Calculated properties

r2SCANh gives Ba2ZnSb2 [Ibam, #72] a unit cell volume of 722.4 Å³, a number of atoms in the cell of 20 and a volume per atom of 36.12 Å³.

r2SCAN+rVV10 predicts that MgSb2I2 [R-3m, #166] has a unit cell volume (hexagonal axes, Z = 3) of 532.2 Å³.